Simulation summary

Zn4BeS5 (I-4m2), electron transport / HSE06+SOC / Seebeck coefficient (1e+18 cm⁻³ doping, 300 K): -309 μV K⁻¹ / Seebeck coefficient (1e+19 cm⁻³ doping, 300 K): -132 μV K⁻¹ / Seebeck coefficient (1e+20 cm⁻³ doping, 300 K): -38 μV K⁻¹
WMoSe3S (P-6m2), electron transport / HSE06+SOC / Seebeck coefficient (1e+18 cm⁻³ doping, 300 K): -420 μV K⁻¹ / Seebeck coefficient (1e+19 cm⁻³ doping, 300 K): -226 μV K⁻¹ / Seebeck coefficient (1e+20 cm⁻³ doping, 300 K): -57 μV K⁻¹
Ba2Ag2SbP (P-6m2), electron transport / r²SCAN+SOC (remark: The undoped crystal's own electrons and holes change the coefficient by 10 μV/K or more up to 10¹⁸ per cm³ at 300 K, up to 10²⁰ at 600 K and up to 10²⁰ at 900 K, and the second set's often at heavier doping and lower temperature too. Those values, of which some even have their sign reversed, hang on the gap, and on giving electrons and holes the same relaxation time. r2SCAN usually makes a gap too narrow. HSE06 gives these bands a gap of 0.38 eV) / Seebeck coefficient (1e+18 cm⁻³ doping, 300 K): -169 μV K⁻¹ / Seebeck coefficient (1e+19 cm⁻³ doping, 300 K): -308 μV K⁻¹ / Seebeck coefficient (1e+20 cm⁻³ doping, 300 K): -144 μV K⁻¹ / Seebeck coefficient (1e+21 cm⁻³ doping, 300 K): -60 μV K⁻¹
alpha-PbF2 (Pnma), electrons / r²SCAN+SOC / Seebeck coefficient (1e+18 cm⁻³ doping, 300 K): -534 μV K⁻¹ / Seebeck coefficient (1e+19 cm⁻³ doping, 300 K): -340 μV K⁻¹ / Seebeck coefficient (1e+20 cm⁻³ doping, 300 K): -178 μV K⁻¹ / Seebeck coefficient (1e+21 cm⁻³ doping, 300 K): -90 μV K⁻¹
CuAlHfS4 (Imma), electron transport / HSE06+SOC / Seebeck coefficient (1e+18 cm⁻³ doping, 300 K): -355 μV K⁻¹ / Seebeck coefficient (1e+19 cm⁻³ doping, 300 K): -171 μV K⁻¹ / Seebeck coefficient (1e+20 cm⁻³ doping, 300 K): -55 μV K⁻¹
Au2SnF8 (P-1), electron transport / r²SCAN+SOC / Seebeck coefficient (1e+18 cm⁻³ doping, 300 K): -777 μV K⁻¹ / Seebeck coefficient (1e+19 cm⁻³ doping, 300 K): -578 μV K⁻¹ / Seebeck coefficient (1e+20 cm⁻³ doping, 300 K): -380 μV K⁻¹ / Seebeck coefficient (1e+21 cm⁻³ doping, 300 K): -180 μV K⁻¹
CsCOF3 (P21/c), electrons / r²SCAN+SOC / Seebeck coefficient (1e+18 cm⁻³ doping, 300 K): -416 μV K⁻¹ / Seebeck coefficient (1e+19 cm⁻³ doping, 300 K): -224 μV K⁻¹ / Seebeck coefficient (1e+20 cm⁻³ doping, 300 K): -74 μV K⁻¹
PrTeCl (P4/nmm), holes / HSE06 / Seebeck coefficient (1e+18 cm⁻³ doping, 300 K): 505 μV K⁻¹ / Seebeck coefficient (1e+19 cm⁻³ doping, 300 K): 309 μV K⁻¹ / Seebeck coefficient (1e+20 cm⁻³ doping, 300 K): 134 μV K⁻¹ / Seebeck coefficient (1e+21 cm⁻³ doping, 300 K): 20 μV K⁻¹
Sr6Te3SeS2 (C2/m), holes in the valence band / HSE06+SOC / Seebeck coefficient (1e+18 cm⁻³ doping, 300 K): 402 μV K⁻¹ / Seebeck coefficient (1e+19 cm⁻³ doping, 300 K): 213 μV K⁻¹ / Seebeck coefficient (1e+20 cm⁻³ doping, 300 K): 77 μV K⁻¹ / Seebeck coefficient (1e+21 cm⁻³ doping, 300 K): 33 μV K⁻¹
Sr4Sn4O11 (Pm), electron transport / r²SCAN+SOC (remark: The undoped crystal's own electrons and holes change the coefficient by 10 μV/K or more up to 10¹⁹ per cm³ at 600 K and up to 10¹⁹ at 900 K, and the second set's often at heavier doping and lower temperature too. Those values hang on the gap, and on giving electrons and holes the same relaxation time. r2SCAN usually makes a gap too narrow. HSE06 gives these bands a gap of 0.64 eV) / Seebeck coefficient (1e+18 cm⁻³ doping, 300 K): -369 μV K⁻¹ / Seebeck coefficient (1e+19 cm⁻³ doping, 300 K): -183 μV K⁻¹ / Seebeck coefficient (1e+20 cm⁻³ doping, 300 K): -54 μV K⁻¹
HP2-SiS2 (P21/c), holes in the valence band / HSE06+SOC / Seebeck coefficient (1e+18 cm⁻³ doping, 300 K): 687 μV K⁻¹ / Seebeck coefficient (1e+19 cm⁻³ doping, 300 K): 489 μV K⁻¹ / Seebeck coefficient (1e+20 cm⁻³ doping, 300 K): 292 μV K⁻¹ / Seebeck coefficient (1e+21 cm⁻³ doping, 300 K): 102 μV K⁻¹
Sr2CaUO6 (P21/c), holes / HSE06+SOC / Seebeck coefficient (1e+18 cm⁻³ doping, 300 K): 695 μV K⁻¹ / Seebeck coefficient (1e+19 cm⁻³ doping, 300 K): 497 μV K⁻¹ / Seebeck coefficient (1e+20 cm⁻³ doping, 300 K): 302 μV K⁻¹ / Seebeck coefficient (1e+21 cm⁻³ doping, 300 K): 125 μV K⁻¹
potassium rhodizonate (KC3O3), electron transport / r²SCAN+SOC (remark: The undoped crystal's own electrons and holes change the coefficient by 10 μV/K or more up to 10¹⁸ per cm³ at 900 K, and the second set's often at heavier doping and lower temperature too. Those values hang on the gap, and on giving electrons and holes the same relaxation time. r2SCAN usually makes a gap too narrow. HSE06 gives these bands a gap of 1.79 eV) / Seebeck coefficient (1e+18 cm⁻³ doping, 300 K): -704 μV K⁻¹ / Seebeck coefficient (1e+19 cm⁻³ doping, 300 K): -506 μV K⁻¹ / Seebeck coefficient (1e+20 cm⁻³ doping, 300 K): -310 μV K⁻¹ / Seebeck coefficient (1e+21 cm⁻³ doping, 300 K): -126 μV K⁻¹
ScAlCO (R-3m), electron transport / HSE06+SOC / Seebeck coefficient (1e+18 cm⁻³ doping, 300 K): -560 μV K⁻¹ / Seebeck coefficient (1e+19 cm⁻³ doping, 300 K): -363 μV K⁻¹ / Seebeck coefficient (1e+20 cm⁻³ doping, 300 K): -179 μV K⁻¹ / Seebeck coefficient (1e+21 cm⁻³ doping, 300 K): -39 μV K⁻¹
wolframite-type GaNbO4, electron transport / r²SCAN+SOC / Seebeck coefficient (1e+18 cm⁻³ doping, 300 K): -595 μV K⁻¹ / Seebeck coefficient (1e+19 cm⁻³ doping, 300 K): -398 μV K⁻¹ / Seebeck coefficient (1e+20 cm⁻³ doping, 300 K): -213 μV K⁻¹ / Seebeck coefficient (1e+21 cm⁻³ doping, 300 K): -103 μV K⁻¹
Ag4ZrSe4 (I-42m), electron transport / HSE06+SOC / Seebeck coefficient (1e+18 cm⁻³ doping, 300 K): -360 μV K⁻¹ / Seebeck coefficient (1e+19 cm⁻³ doping, 300 K): -174 μV K⁻¹ / Seebeck coefficient (1e+20 cm⁻³ doping, 300 K): -51 μV K⁻¹
YMoN3 (C2/c), holes / r²SCAN+SOC / Seebeck coefficient (1e+18 cm⁻³ doping, 300 K): 526 μV K⁻¹ / Seebeck coefficient (1e+19 cm⁻³ doping, 300 K): 330 μV K⁻¹ / Seebeck coefficient (1e+20 cm⁻³ doping, 300 K): 146 μV K⁻¹ / Seebeck coefficient (1e+21 cm⁻³ doping, 300 K): 55 μV K⁻¹
CaRh2B2 (Fddd), electron transport / HSE06+SOC / Seebeck coefficient (1e+18 cm⁻³ doping, 300 K): 3 μV K⁻¹ / Seebeck coefficient (1e+19 cm⁻³ doping, 300 K): 3 μV K⁻¹ / Seebeck coefficient (1e+20 cm⁻³ doping, 300 K): 2 μV K⁻¹ / Seebeck coefficient (1e+21 cm⁻³ doping, 300 K): 0 μV K⁻¹
ZrTi2O6 (Cm), holes in the valence band / HSE06+SOC / Seebeck coefficient (1e+18 cm⁻³ doping, 300 K): 742 μV K⁻¹ / Seebeck coefficient (1e+19 cm⁻³ doping, 300 K): 545 μV K⁻¹ / Seebeck coefficient (1e+20 cm⁻³ doping, 300 K): 355 μV K⁻¹ / Seebeck coefficient (1e+21 cm⁻³ doping, 300 K): 188 μV K⁻¹
CaMg2Ga2N4 (Cm), electrons / r²SCAN+SOC / Seebeck coefficient (1e+18 cm⁻³ doping, 300 K): -302 μV K⁻¹ / Seebeck coefficient (1e+19 cm⁻³ doping, 300 K): -128 μV K⁻¹ / Seebeck coefficient (1e+20 cm⁻³ doping, 300 K): -34 μV K⁻¹
CaTiO3 (Cmcm), holes in the valence band / HSE06+SOC / Seebeck coefficient (1e+18 cm⁻³ doping, 300 K): 631 μV K⁻¹ / Seebeck coefficient (1e+19 cm⁻³ doping, 300 K): 433 μV K⁻¹ / Seebeck coefficient (1e+20 cm⁻³ doping, 300 K): 238 μV K⁻¹ / Seebeck coefficient (1e+21 cm⁻³ doping, 300 K): 80 μV K⁻¹
AgTiVO5 (C2/c), electron transport / r²SCAN+SOC / Seebeck coefficient (1e+18 cm⁻³ doping, 300 K): -522 μV K⁻¹ / Seebeck coefficient (1e+19 cm⁻³ doping, 300 K): -327 μV K⁻¹ / Seebeck coefficient (1e+20 cm⁻³ doping, 300 K): -160 μV K⁻¹ / Seebeck coefficient (1e+21 cm⁻³ doping, 300 K): -60 μV K⁻¹
AgIn(SeO4)2 (C2/m), holes in the valence band / HSE06+SOC (remark: The holes are so heavy that they may hop rather than move in bands, which the calculation assumes) / Seebeck coefficient (1e+18 cm⁻³ doping, 300 K): 753 μV K⁻¹ / Seebeck coefficient (1e+19 cm⁻³ doping, 300 K): 555 μV K⁻¹ / Seebeck coefficient (1e+20 cm⁻³ doping, 300 K): 356 μV K⁻¹ / Seebeck coefficient (1e+21 cm⁻³ doping, 300 K): 155 μV K⁻¹
Na3RuH7 (P42/mnm), electron transport / r²SCAN+SOC / Seebeck coefficient (1e+18 cm⁻³ doping, 300 K): -552 μV K⁻¹ / Seebeck coefficient (1e+19 cm⁻³ doping, 300 K): -355 μV K⁻¹ / Seebeck coefficient (1e+20 cm⁻³ doping, 300 K): -168 μV K⁻¹ / Seebeck coefficient (1e+21 cm⁻³ doping, 300 K): -36 μV K⁻¹
PtHg4 (Im-3m), electron transport / HSE06+SOC / Seebeck coefficient (1e+18 cm⁻³ doping, 300 K): 18 μV K⁻¹ / Seebeck coefficient (1e+19 cm⁻³ doping, 300 K): 18 μV K⁻¹ / Seebeck coefficient (1e+20 cm⁻³ doping, 300 K): 18 μV K⁻¹ / Seebeck coefficient (1e+21 cm⁻³ doping, 300 K): 8 μV K⁻¹
orthorhombic LiGaS2, holes in the valence band / r²SCAN+SOC / Seebeck coefficient (1e+18 cm⁻³ doping, 300 K): 532 μV K⁻¹ / Seebeck coefficient (1e+19 cm⁻³ doping, 300 K): 337 μV K⁻¹ / Seebeck coefficient (1e+20 cm⁻³ doping, 300 K): 170 μV K⁻¹ / Seebeck coefficient (1e+21 cm⁻³ doping, 300 K): 69 μV K⁻¹
Cu2ZnSiSe4 (I-4), electrons / r²SCAN+SOC / Seebeck coefficient (1e+18 cm⁻³ doping, 300 K): -241 μV K⁻¹ / Seebeck coefficient (1e+19 cm⁻³ doping, 300 K): -88 μV K⁻¹ / Seebeck coefficient (1e+20 cm⁻³ doping, 300 K): -35 μV K⁻¹
PbO (Pnma), holes in the valence band / r²SCAN+SOC / Seebeck coefficient (1e+18 cm⁻³ doping, 300 K): 575 μV K⁻¹ / Seebeck coefficient (1e+19 cm⁻³ doping, 300 K): 378 μV K⁻¹ / Seebeck coefficient (1e+20 cm⁻³ doping, 300 K): 189 μV K⁻¹ / Seebeck coefficient (1e+21 cm⁻³ doping, 300 K): 79 μV K⁻¹
SrTiO3 (P21/m), electron transport / r²SCAN+SOC (remark: The electrons are so heavy that they may hop rather than move in bands, which the calculation assumes) / Seebeck coefficient (1e+18 cm⁻³ doping, 300 K): -722 μV K⁻¹ / Seebeck coefficient (1e+19 cm⁻³ doping, 300 K): -524 μV K⁻¹ / Seebeck coefficient (1e+20 cm⁻³ doping, 300 K): -329 μV K⁻¹ / Seebeck coefficient (1e+21 cm⁻³ doping, 300 K): -154 μV K⁻¹
GeSi2S6 (C2/c), holes in the valence band / HSE06+SOC / Seebeck coefficient (1e+18 cm⁻³ doping, 300 K): 533 μV K⁻¹ / Seebeck coefficient (1e+19 cm⁻³ doping, 300 K): 336 μV K⁻¹ / Seebeck coefficient (1e+20 cm⁻³ doping, 300 K): 158 μV K⁻¹
BaSrMgP2 (Cmc21), holes in the valence band / HSE06+SOC / Seebeck coefficient (1e+18 cm⁻³ doping, 300 K): 473 μV K⁻¹ / Seebeck coefficient (1e+19 cm⁻³ doping, 300 K): 288 μV K⁻¹ / Seebeck coefficient (1e+20 cm⁻³ doping, 300 K): 151 μV K⁻¹ / Seebeck coefficient (1e+21 cm⁻³ doping, 300 K): 52 μV K⁻¹
BaAg2GeSe4 (I222), electron transport / r²SCAN+SOC (remark: The undoped crystal's own electrons and holes change the coefficient by 10 μV/K or more up to 10¹⁸ per cm³ at 600 K and up to 10¹⁹ at 900 K, and the second set's often at heavier doping and lower temperature too. Those values hang on the gap, and on giving electrons and holes the same relaxation time. r2SCAN usually makes a gap too narrow. HSE06 gives these bands a gap of 0.93 eV) / Seebeck coefficient (1e+18 cm⁻³ doping, 300 K): -396 μV K⁻¹ / Seebeck coefficient (1e+19 cm⁻³ doping, 300 K): -209 μV K⁻¹ / Seebeck coefficient (1e+20 cm⁻³ doping, 300 K): -80 μV K⁻¹ / Seebeck coefficient (1e+21 cm⁻³ doping, 300 K): -39 μV K⁻¹